Simulation summary

TlHgIrCl$_6$ (P312, No. 149) by r2SCAN+rVV10 => mean Bader charge on thallium atoms 0.79 e, mean Bader charge on mercury atoms 0.90 e, mean Bader charge on iridium atoms 1.09 e, mean Bader charge on chlorine atoms -0.46 e